DFT results

| Formula | Symmetry | Case | Method | Remark | Result |
|---|---|---|---|---|---|
| Sr2VN3 | No. 15 | Si_N center, site 8f at 0.22 0.34 0.37, in the growth that favours it most | r2SCAN with HSE06 band edges | - | formation energy with the Fermi level at midgap 2.47 eV |
| TiTaGaC | No. 164 | -1.5% biaxial strain in the (0001) plane | r²SCAN | - | lowest optical-branch frequency at the BZ center (negative for an imaginary mode) 78.70 cm^-1 |
| CuF3 | No. 182 | - | MACE-MPA-0 (machine-learned potential) | - | mean atomic volume 11 Å³ per atom |
| LuGaO3 | No. 185 | - | HSE | - | theoretical E_gap 4.6 eV |
| K2Mo3O10 | C2/c | - | r2SCAN+D3 | - | theoretical Eg (direct) 3.73 eV |
| SrThBr6 | No. 12 | - | r2SCAN+rVV10 | - | in-plane me* 37 m₀; density of states effective mass for electrons 16 m₀; effective density of states in the conduction band at 300 K 1.7e+21 cm⁻³; gap to the next-higher conduction band 0.05 eV; hole effective mass 4.5 m₀; hole mass mh along the layers 5.0 m₀ |
| Cs2Hg2NiBr8 | P-1 | - | r2SCAN+U+rVV10 | - | ρ_calc 5.24 g cm⁻³ |
| Co2FeAl(100) (Fm-3m)/BaSrTi2O6(110) (I4mm) [perovskite (100)] junction | - | - | r2SCAN+rVV10 | this method failed a lab check: work of separation | work of separation W_sep 3.04 J m⁻² |